Simulation summary

[GGA-PBEsol] AsBaCaIn2P (space group C2/m, #12): conventional cell volume = 663.6 Å³, number of formula units Z = 4
[r²SCAN] AgZn(SeO4)2 (space group C2/m): conventional cell volume (Z = 2) = 318.5 Å³
[GGA-PBE] CsCl-type AgLi: conventional cell volume (Z = 1) = 31.52 Å³
[LDA] K3AuS2 (space group R32): conventional cell volume (hexagonal axes) = 664.0 Å³, number of formula units Z = 3
[HSE06] Ta5Nb3O12 (tantalum niobium oxide) (space group P1, #1): conventional cell volume (20 atoms) = 271.1 Å³, volume per atom = 13.55 Å³
[r2SCAN+SOC] Ti4WPd3 intermetallic (space group P4/mmm, #123): conventional cell volume (Z = 1) = 125.4 Å³
[r²SCAN] BaSr2W2O9 (barium strontium tungsten oxide) (space group R3m, #160): conventional cell volume (hexagonal axes, Z = 3) = 560.7 Å³
[LDA] WSTe (space group P-6m2): conventional cell volume (Z = 4) = 242.5 Å³
[PET-OMat-S (machine-learned potential)] TlGaAl2Sb4 (thallium gallium aluminum antimonide) (space group P-4m2, #115): conventional cell volume = 257.8 Å³, number of atoms in the cell = 8, volume per atom = 32.22 Å³
[MACE-MPA-0 (machine-learned potential)] CaAg2As2 (calcium silver arsenide) (space group I4/mmm, #139): conventional cell volume (Z = 2) = 215.7 Å³
[BLYP] Al2PSb (space group R-3m, #166): conventional cell volume (hexagonal axes) = 254.5 Å³, number of formula units Z = 3
[SevenNet-0 (machine-learned potential)] PbCdSn2Se4 (lead cadmium tin selenide) (space group I4/mmm, #139): conventional cell volume = 435.8 Å³, number of atoms in the cell = 16, volume per atom = 27.24 Å³
[CHGNet 0.3.0 (machine-learned potential)] HfTi3O8 (space group Immm): conventional cell volume (24 atoms) = 268.4 Å³
[BEEF-vdW] tetragonal rutile vanadium dioxide: conventional cell volume = 60.47 Å³, number of formula units Z = 2
[SCAN+rVV10] KGaSe2 (potassium gallium selenide) (space group C2/c, #15): conventional cell volume = 464.1 Å³, number of formula units Z = 4
[r²SCAN] Sn2PbSi5 (space group Cm): conventional cell volume = 410.3 Å³, number of formula units Z = 2, volume per atom = 25.65 Å³